Formula & Symmetry & System & Method & Calculated E_gap [eV] \\
\hline
Ca2(C2O4)Cl2·2H2O & C2/m & - & r2SCAN & 4.1 \\
AlGa3Ba & I4mm & - & HISS & 0.0 \\
B20 CoSi & P2_13 & +3% uniaxial strain along [111], other dimensions held & r2SCAN & 0.0 \\
SnCu16Sr7O24 & Pmm2 & - & r2SCANh & 1.9 \\
SnAuAg & F-43m & - & vdW-DF-C09 & 0.0 \\